DFT results

compound  symmetry  functional  remark  total magnetic moment [μB per formula unit]
Rb2EuF5  Pnma  r2SCAN meta-GGA  the magnetic order is undecided  0.00
Ti3Mo  Immm  r2SCAN meta-GGA  -  0.00
Cu2Ba4O7  #14  r²SCAN+U  -  0.00
BiAuKBr  #129  optB86b-vdW  -  0.00
Cu2USi2  #129  rVV10  another spin order may be lower  2.23
Gd3GaO6  R3  AM05+U+SOC  another spin order may be lower  20.86
In4AsP3  #38  HSE06 hybrid DFT  -  0.00
Th2C2Te  #15  HSE06 hybrid DFT  -  0.00